monoclinic CsRbO (P2/m, monoclinic)
functional: DFT (r2SCAN)
volume per atom: 32.0 Å^3/atom